{"formula": "EuIn2As2", "sg": "P63/mmc", "xc": "r2SCAN+rVV10", "permittivity at 633 nm (ε1)": 14, "permittivity at 633 nm (ε2)": 4.1}
{"formula": "Li/O-terminated diamond(001) metal-semiconductor junction", "xc": "r2SCAN", "interface energy [J/m²]": -7.13}
{"formula": "Ge4 Mn2 O12 Zr1", "sg": "P4/nbm", "xc": "HSE06", "electronic permittivity": 3.52, "refractive index": 1.88, "birefringence": 0.006, "reflectance below the gap": 0.093, "electronic polarisability [Å³ per formula unit]": 24.9}
{"formula": "Ge1 K1 S3 Y1", "sg": "P21/m", "xc": "r2SCAN+rVV10", "distance to the next valence band [eV]": 0.73}
{"formula": "B6 Ba7 Mn1 O18", "sg": "R-3", "xc": "r2SCAN+U", "field gradient Vzz (Mn) [×10²¹ V/m²]": 1.39, "field gradient's asymmetry (Mn)": 0.00, "quadrupole coupling size (Mn) [MHz]": 11.1, "highest NQR line (Mn) [MHz]": 3.32, "field gradient Vzz (B) [×10²¹ V/m²]": 2.54, "field gradient's asymmetry (B)": 0.38}
{"formula": "Ge2 Pb1 Sn1", "sg": "P3m1", "xc": "HISS", "calculated band gap [eV]": 0.00}
{"formula": "alpha-calcium pentafluoroaluminate", "case": "p-type conduction", "xc": "r2SCAN+SOC", "remark": "The holes are so heavy that they may hop rather than move in bands, which the calculation assumes", "Seebeck coefficient at 600 K (doping 1e+18 per cm³) [μV/K]": 847, "Seebeck coefficient at 600 K (doping 1e+19 per cm³) [μV/K]": 649, "Seebeck coefficient at 600 K (doping 1e+20 per cm³) [μV/K]": 451, "Seebeck coefficient at 600 K (doping 1e+21 per cm³) [μV/K]": 254}
{"formula": "Mg1 Mn2 O8 P2", "sg": "P21/c", "case": "(10-2) facet", "xc": "r2SCAN+U", "surface energy [J/m²]": 0.64}
{"formula": "Zr4C2Se", "sg": "R-3m", "xc": "r2SCAN", "magnetisation [T]": 0.030, "spin polarisation at Fermi level [%]": 73}
{"formula": "Ca1 H1 Mg1 Sb1", "sg": "P4/nmm", "xc": "PBEsol", "lowest optical phonon at the zone centre (negative if imaginary) [cm⁻¹]": 91.37}
{"formula": "Ba1 Cr1 F8 In2", "sg": "P-1", "xc": "r2SCAN+U", "elastic constant (C11) [GPa]": 61.1, "elastic constant (C12) [GPa]": 43.7, "elastic constant (C13) [GPa]": 39.7, "elastic constant (C22) [GPa]": 99.2, "elastic constant (C23) [GPa]": 24.9, "elastic constant (C33) [GPa]": 67.1}
{"formula": "Au1 Sc1 Sr1", "sg": "P4/nmm", "xc": "r2SCAN", "log moment slope with log volume": -1.03, "hydrostatic bulk modulus [GPa]": 44.1}
{"formula": "CaGa2Te4", "sg": "I-4", "xc": "r2SCAN+rVV10", "calculated band gap [eV]": 1.83}
{"formula": "La2AgAuIn2Ga4", "sg": "C2", "case": "+1.6% biaxial strain in the (001) plane, other dimensions held", "xc": "r2SCAN", "density of states within about 0.2 eV of the Fermi level [states/eV per atom]": 0.292, "energy relative to the unstrained cell [meV/atom]": 6.551, "mean in-plane stress, positive in tension [GPa]": 2.754}
{"formula": "Ba2 Fe1 O6 U1", "sg": "Fm-3m", "xc": "r2SCAN+U", "elastic constant (C11) [GPa]": 241, "elastic constant (C12) [GPa]": 98.4, "elastic constant (C44) [GPa]": 74.2}
{"formula": "Cr1 Cs2 Li1 S4", "sg": "Fddd", "xc": "r2SCAN+rVV10", "formation energy [eV per atom]": -1.17}